r²SCAN predicts that lanthanum nickel gallium arsenide (La₂Ni₂GaAs) [P6̄m2, no. 187] has a volume of the conventional unit cell of 126.8 Å³, a number of atoms in the cell of 6 and a volume per atom of 21.13 Å³.
r²SCAN gives Bi₂O₃ (bismuth oxide) [R3̄c, no. 167] a volume of the conventional unit cell (hexagonal axes) of 484.8 Å³, a number of atoms in the cell of 30 and a volume per atom of 16.16 Å³.
r²SCAN gives WCo2Rh [Cmcm] a volume of the conventional unit cell (Z = 4) of 199.7 Å³.
GGA-PBEsol gives Ba₂SrBi₂ intermetallic [P3̄m1, no. 164] a volume of the conventional unit cell of 215.2 Å³, a number of formula units Z of 1 and a volume per atom of 43.05 Å³.